Compound, Space group, Functional, Mean static permittivity, Mean polar phonon [meV], Mean phonon [meV]
Zn2PN3, No. 36, r2SCAN, 10.4, 84, 58
L21 Fe2TiSi, -, r2SCAN, 48.6, 55, 37